Simulation summary

formula	symmetry	functional	result
Sm2Mn3Ir9	#63	DFT-PBE	volume of the unit cell 911.1 Å³; number of formula units Z 4
TiSnTe4	#156	vdW-DF3-opt1	unit cell volume 175.5 Å³; number of atoms in the cell 6